According to GW (G0W0@LDA), rhombohedral BaTiO3 (R3m) (at 2.5 GPa) has a computed electronic band gap of 3.69 eV. As measured, BaTiO3 (P4mm) at ambient pressure has a band gap of 3.3 eV.

At the DFT-PBEsol level, C2 N3 Ti4 Zr1 (R-3m) shows a computed electronic band gap of 0.00 eV.

At the GW (G0W0@r2SCAN) level, As4 Ge1 Si1 Zn2 (C2) (start: r²SCAN) shows a computed electronic band gap of 1.67 eV.

At the DFT-r2SCAN level, Al1 Ru2 Y2 (C2/c) shows a computed electronic band gap of 0.00 eV.